Task: estimate the DFT (r2SCAN) result for monoclinic RbMn(CN)$_{3}$ (space group P2$_{1}$/c).
Answer: bulk modulus 27 GPa

Task: estimate the hybrid DFT (HSE06) result for hexagonal WAs$_{2}$ (space group P6$_{3}$/mmc).
Answer: bulk modulus 129 GPa

Task: estimate the DFT (r2SCAN) result for tetragonal Ti$_{2}$Co (space group I4/mmm).
Answer: bulk modulus 138 GPa

Task: estimate the PET-OMat-S (machine-learned potential) result for SrEu2Bi2 (space group P-3m1).
Answer: bulk modulus 29 GPa

Task: estimate the CHGNet 0.3.0 (machine-learned potential) result for rhombohedral TiNbMo$_{2}$O$_{6}$ (space group R3) (remark: doubtful: it relaxed to a cell whose proportions differ from the given one's by over 8%).
Answer: bulk modulus 146 GPa

Task: estimate the DFT (r2SCAN) result for Ti5Ge (space group Cmmm).
Answer: bulk modulus 114 GPa

Q: What does DFT (PBEsol) give for monoclinic Ga$_{2}$Se$_{2}$S (space group Cm)?
A: The bulk modulus is 22 GPa.

Q: What does r²SCAN+rVV10 give for triclinic C$_{11}$H$_{10}$N$_{2}$ (space group P$\bar{1}$)?
A: The bulk modulus is 12 GPa.

Task: estimate the PET-OMat-S (machine-learned potential) result for tetragonal MnPdN$_{2}$ (space group I$\bar{4}$2d).
Answer: bulk modulus 198 GPa

Q: What does DFT (r2SCAN) give for monoclinic La$_{4}$Co$_{4}$Ga (space group C2/m)?
A: The bulk modulus is 54 GPa.

Task: estimate the r²SCAN+rVV10 result for rhombohedral TlLaSe$_{2}$ (space group R$\bar{3}$m).
Answer: bulk modulus 41 GPa

Task: estimate the r²SCAN+rVV10 result for TaGa (space group Cmcm).
Answer: bulk modulus 189 GPa

Q: What does DFT (PBEsol) give for orthorhombic Hf$_{3}$WO$_{8}$ (space group Immm)?
A: The bulk modulus is 235 GPa.

Task: estimate the DFT (r2SCAN) result for CsCl-type ZrCu.
Answer: bulk modulus 126 GPa
Measurements on ZrCu (amorphous) find a bulk modulus of 121.5 GPa (ultrasonic velocity).

Task: estimate the DFT (r2SCAN) result for hexagonal Pt$_{2}$TiGa (space group P6$_{3}$/mmc).
Answer: bulk modulus 200 GPa

Task: estimate the r²SCAN+rVV10 result for triclinic CuSO$_{4}$·5H$_{2}$O (space group P$\bar{1}$).
Answer: bulk modulus 39 GPa

Q: What does DFT (r2SCAN) give for Er2CoSi2 (space group C2/m)?
A: The bulk modulus is 107 GPa.

Task: estimate the DFT (r2SCAN) result for Sc4Pd7Ga6 (space group Im-3m).
Answer: bulk modulus 128 GPa

Task: estimate the r²SCAN+rVV10 result for BaCaPdAl (space group R3m).
Answer: bulk modulus 23 GPa

Task: estimate the DFT (r2SCAN) result for tetragonal Ca$_{2}$PtN$_{2}$ (space group I4/mmm).
Answer: bulk modulus 94 GPa

Q: What does hybrid DFT (HSE06) give for Y4Ru3Pd (space group P4/mmm)?
A: The bulk modulus is 114 GPa.

Task: estimate the r²SCAN+U result for CuPdO2 (space group I4122).
Answer: bulk modulus 173 GPa

Q: What does PET-OMat-S (machine-learned potential) give for NiRh5 (space group P-6m2)?
A: The bulk modulus is 228 GPa.

Q: What does r²SCAN+rVV10 give for orthorhombic In$_{2}$Te$_{3}$ (space group Imm2)?
A: The bulk modulus is 25 GPa.

Q: What does DFT (r2SCAN) give for monoclinic Fe$_{6}$Ni$_{2}$Pt (space group C2/m)?
A: The bulk modulus is 191 GPa.

Q: What does DFT (PBEsol) give for monoclinic Ca$_{2}$HfSnO$_{6}$ (space group C2/m)?
A: The bulk modulus is 167 GPa.

Q: What does DFT (PBEsol) give for tetragonal CaMg$_{4}$Ge$_{3}$ (space group P4/mmm)?
A: The bulk modulus is 53 GPa.

Task: estimate the PET-MAD-S 1.6 (machine-learned potential) result for rhombohedral ordered Sr$_{0.5}$Ca$_{0.5}$S (space group R$\bar{3}$m).
Answer: bulk modulus 56 GPa

Task: estimate the DFT (r2SCAN) result for tetragonal CoRuSi (space group P4/nmm).
Answer: bulk modulus 227 GPa

Task: estimate the SevenNet-l3i5 (machine-learned potential) result for tetragonal AgCu$_{2}$HfSe$_{4}$ (space group I$\bar{4}$2m).
Answer: bulk modulus 55 GPa

Task: estimate the PET-OMat-S (machine-learned potential) result for AgBa2Br5 (space group C2/c).
Answer: bulk modulus 20 GPa

Task: estimate the DFT (r2SCAN) result for tetragonal Zr$_{3}$Zn$_{2}$Al (space group P4/mmm).
Answer: bulk modulus 109 GPa